Within PET-OMAD-S (machine-learned potential), Ti4Pt4PbSi3 (I-42m) is found to have a volume of 17.5 Å³/atom. Cu2ZnSi2 (C2/m) was studied in HSEsol, where its density of states within about 0.2 eV of the Fermi level equals 0.224 states/eV per atom. Sc2Ag2Zn15 (R-3m) was studied in r2SCAN, where its wavelength (dip in reflectance) equals 570 nm and its reflectance (dip in reflectance) equals 53 %. Within r2SCAN+U, CsSrCrO4 (P21/m) is found to have a mean Bader basin volume (Cs) of 36.8 Å³, a mean Bader basin volume (Sr) of 17.4 Å³, a mean Bader basin volume (Cr) of 7.6 Å³ and a mean Bader basin volume (O) of 18.0 Å³. Within r2SCAN, HfRhBi (F-43m) (remark: signs depend on the cell's orientation) is found to have a piezoelectric strain coefficient (d14) of -6.7 pC/N. Within r2SCAN, Sr2PtGa4Ge3 (P-4m2) is found to have an electrons per atom (filled shells, Ge 4s) of 1.4, a band centre from the Fermi level (filled shells, Ge 4s) of -8.78 eV, an electrons per atom (filled shells, Ge 4p) of 3.0 and a band centre from the Fermi level (filled shells, Ge 4p) of -3.63 eV. Within r2SCAN, WC-type HfS (P-6m2) is found to have a formation energy of -1.69 eV/atom. Within the Bethe-Salpeter equation (on r2SCAN's bands), KOH (Cmc21) is found to have a binding energy of the lowest singlet exciton by the Bethe-Salpeter equation of 1.061 eV, a height of the first bright exciton above the lowest singlet of 233 meV, a separation of the lowest singlet from the first that isn't dark of 233 meV, a total oscillator strength of the first bright exciton of 1.74 per nm³, a best-polarised oscillator strength of the first bright exciton of 5.2 per nm³ and a height of the lowest singlet exciton above the lowest triplet of 216.2 meV.